ZnSnVF₆ [P-31c]
functional: r2SCAN+U and HSE06
frequency of the strongest IR mode: 376 cm^-1
I_IR of the strongest band: 666 km/mol
total integrated IR intensity: 2786 km/mol
maximum polar-mode LO frequency ω_LO: 481 cm^-1

Ti₂PdAl [P4/mmm]
functional: r²SCAN
3d orbital population per Ti atom (occupied states): 2.9
Ti 3d-band center vs. E_F (occupied states): -1.65 eV
4d orbital population per Pd atom (occupied states): 9.2
Pd 4d-band center vs. E_F (occupied states): -3.84 eV
3p orbital population per Al atom (occupied states): 2.5
Al 3p-band center vs. E_F (occupied states): -2.85 eV

ZnTi₂O₄ [Cmcm]
functional: PBEsol
density of states within about 0.4 eV of the Fermi energy: 0.403 states/eV per atom

La₃Ni₆P₅ [Pmmn]
functional: r²SCAN
electronic DOS at the Fermi energy: 0.67 per eV per atom

Cs2CaThTe4 [P2/m], at 300 K
functional: r2SCAN+rVV10
a-axis phonon thermal conductivity κ_ph: 1.4 W m-1 K-1
lattice thermal conductivity along the b axis: 1.7 W m-1 K-1
lattice thermal conductivity along [001]: 1.4 W m-1 K-1

Sr5Sb2As [Pnma]
functional: r2SCAN+rVV10
elongation of the equilibrium crystal shape: 1.11
flatness of the Wulff construction: 1.05
dominant facet family's share of the equilibrium crystal shape (ECS) area: 22 %
Wulff-shape surface energy Σγ_hkl A_hkl/ΣA_hkl: 0.70 J/m2
nanoparticle formation energy (size 5 nm): -1.081 eV per atom
sphericity of the Wulff shape: 0.96

CdHfO3 [R32], R3 order with 12% unlike pairs
functional: HSE06
calculated E_g: 2.3 eV

Mg₆TiO₈ [Fm-3m], Li_{Mg}
functional: r2SCAN with HSE06 band edges
remark: further charges may be stable
number of unpaired electrons (q = 0): 1
number of unpaired electrons (q = -1): 0.00

K₃TaF₈ [P6₃mc]
functional: r²SCAN
second-order elastic constant C11: 55.5 GPa
second-order elastic constant C12: 29.6 GPa
second-order elastic constant C13: 20.0 GPa
second-order elastic constant C33: 48.9 GPa
second-order elastic constant C44: 14.4 GPa

C₁₂H₁₈Cl₄N₂ [P-1]
functional: r2SCAN+rVV10
effective mass of electrons along the crystallographic a axis: 4.9 m₀
effective electron mass along a direction 6° from [010]: 23 m₀

BaZrGe₂O₇ [C2]
functional: r²SCAN
calculated smallest direct gap: 4.54 eV

c-Si, Liᵢ, under the most favorable growth conditions for the defect
functional: r2SCAN with HSE06 band edges
formation energy with the Fermi level at midgap: 0.36 eV

HfFe3Zn9 [C2/m]
functional: r²SCAN
Drude plasma energy ħΩ_p: 2.96 eV
r.m.s. Fermi speed: 3.55 ×10⁵ m/s
electrical resistivity times electron MFP: 21.4 ×10⁻¹⁶ Ω m²
smallest intraband plasma frequency: 2.82 eV
largest principal value of ω_p: 3.20 eV
ρ × λ (best axis): 19.0 ×10⁻¹⁶ Ω m²

Ni₂MnSnO₆ [R3], calculated at 600 K
functional: r2SCAN+U
upper cut-off frequency enclosing 50% of the integrated spectral thermal conductivity κ(ω): 76 cm^-1
upper cut-off frequency enclosing 90% of the integrated spectral thermal conductivity κ(ω): 173 cm^-1

Dy₂OS₂ [P2₁/c], V_{O}, under the most favorable growth conditions for the defect
functional: r2SCAN with HSE06 band edges
remark: further charges may be stable
E_form at the VBM (q = +2): -2.83 eV
E_form at the VBM (q = +1): -1.07 eV
E_form at the VBM (q = 0): 1.55 eV

Li₂ZnSe₂ [Pmn2₁]
functional: the study of doping limits (r2SCAN+rVV10, against HSE06's band edges)
p-type doping limit relative to the valence band maximum: 0.52 eV
n-type doping limit below the conduction band minimum: 1.10 eV
doping limit (lesser of n-type and p-type): 0.52 eV

Co2(PO4)(OH) [Pnnm]
functional: r2SCAN+U
electric field gradient V_zz at H: 4.30 ×10²¹ V/m²
EFG asymmetry (H): 0.02
magnitude of C_Q(H): 0.297 MHz
highest nuclear quadrupole resonance frequency of hydrogen: 0.224 MHz
electric field gradient V_zz at P: 0.94 ×10²¹ V/m²
EFG asymmetry (P): 0.01

Na3LiCuTeO6 [C2]
functional: r2SCAN shifted to the HSE06 gap
index of refraction for c-polarized light (589 nm): 1.70
refractive index n at 589 nm for polarisation normal to (100): 1.76
index of refraction for b-polarized light (589 nm): 1.82

AuCu₂InSn₄ [P-3m1]
functional: PBEsol
heat of formation: -0.1 eV per atom

HgSnS [P3m1]
functional: r2SCAN+rVV10 and r2SCAN
frequency of the strongest IR mode: 210 cm^-1
I_IR of the strongest band: 560 km/mol
total integrated IR intensity: 681 km/mol
maximum polar-mode LO frequency ω_LO: 325 cm^-1

monoclinic ZrO₂, Mg_{Zr}–Mg_{Zr} complex
functional: HSE06
complex binding energy for E_F = E_v + E_g/2 (positive if bound): -0.60 eV
complex binding energy for n-type limit, E_F = E_c (positive if bound): -0.60 eV

Sc₂NbAlB₈ [P6/mmm]
functional: r²SCAN
volume: 9 Å³ per atom

KBrF₄ [I4/mcm], mobile holes (h⁺)
functional: HSE06+SOC
remark: The holes are so heavy that they may hop rather than move in bands, which the calculation assumes
largest ratio of power factor to scattering time at room temperature: 1.6 ×10¹⁰ W/(m K² s)
largest ratio of power factor to scattering time at 600 K: 0.84 ×10¹⁰ W/(m K² s)
largest ratio of power factor to scattering time at 900 K: 0.57 ×10¹⁰ W/(m K² s)

La₄AsN₂Te₂ [C2/m]
functional: r2SCAN+rVV10
net magnetic moment μ: 0.0 μB per atom